{"compound": "Fe on a Ga2AsP (110) substrate", "method": "r2SCAN with HSE06 band edges", "remark": "this method failed a lab check: a barrier's change between two contacts on one III–V crystal; this method failed a lab check: a barrier's change between two nitrides or other such compounds on Si or Ge", "Schottky barrier to the conduction band [eV]": 1.03, "Schottky barrier to the valence band [eV]": 0.78}
{"compound": "ilmenite-type NiMnO3", "space_group": "R-3", "method": "r2SCAN+U", "ω_max [1/cm]": 711, "highest zone-center longitudinal optical phonon frequency [1/cm]": 687, "arithmetic mean of the phonon frequencies [1/cm]": 412, "Θ_D from the first moment of the phonon DOS [K]": 791, "largest gap in the phonon spectrum [1/cm]": 28, "energy of zero-point lattice vibrations [meV per atom]": 76.7}